First-principles data

r2SCAN meta-GGA run on La-Pd-Bi compound LaPd₄Bi in #216 finished: average Bader volume of La = 20.0 Å³, average Bader volume of Pd = 18.1 Å³, average Bader volume of Bi = 24.6 Å³
r2SCAN meta-GGA run on Ca-Mg-Sn compound Ca₃Mg₇Sn₄ in #12 finished: average Bader volume of Ca = 16.3 Å³, average Bader volume of Mg = 12.3 Å³, average Bader volume of Sn = 56.5 Å³
r2SCAN meta-GGA run on Ag₃ZnF₆ (silver zinc fluoride) in #14 finished: average Bader volume of Ag = 17.3 Å³, average Bader volume of Zn = 8.3 Å³, average Bader volume of F = 12.6 Å³
r2SCAN meta-GGA run on V-Co-Ni compound V₂CoNi₆ in #69 finished: average Bader volume of V = 9.2 Å³, average Bader volume of Co = 11.1 Å³, average Bader volume of Ni = 11.5 Å³
r2SCAN meta-GGA run on magnesium iodate in #4 finished: average Bader volume of Mg = 4.7 Å³, average Bader volume of I = 16.6 Å³, average Bader volume of O = 16.1 Å³
r²SCAN+U run on ZnMn₃Nb₂O₉ (zinc manganese niobium oxide) in #158 finished: average Bader volume of Zn = 9.5 Å³, average Bader volume of Mn = 9.9 Å³, average Bader volume of Nb = 9.3 Å³, average Bader volume of O = 12.8 Å³
r²SCAN+rVV10 run on suredaite (SnPbS₃) finished: average Bader volume of Pb = 24.5 Å³, average Bader volume of Sn = 14.6 Å³, average Bader volume of S = 26.2 Å³
r²SCAN+rVV10 run on GaTeI7 in Pc finished: average Bader volume of Ga = 15.3 Å³, average Bader volume of Te = 26.0 Å³, average Bader volume of I = 49.1 Å³
r²SCAN+rVV10 run on TlCaAcCl₆ (thallium calcium actinium chloride) in #163 finished: average Bader volume of Tl = 33.2 Å³, average Bader volume of Ca = 13.1 Å³, average Bader volume of Ac = 25.0 Å³, average Bader volume of Cl = 36.9 Å³
r2SCAN meta-GGA run on Sc-Pd-In compound ScPd₈In₂ in #12 finished: average Bader volume of Sc = 10.0 Å³, average Bader volume of Pd = 17.1 Å³, average Bader volume of In = 15.2 Å³
r2SCAN meta-GGA run on NaScB₄H₁₆ in #63 finished: average Bader volume of Na = 10.5 Å³, average Bader volume of Sc = 9.3 Å³, average Bader volume of B = 4.0 Å³, average Bader volume of H = 10.5 Å³
r2SCAN meta-GGA run on La2RhAu3 in Pmm2 finished: average Bader volume of La = 21.8 Å³, average Bader volume of Rh = 22.5 Å³, average Bader volume of Au = 26.4 Å³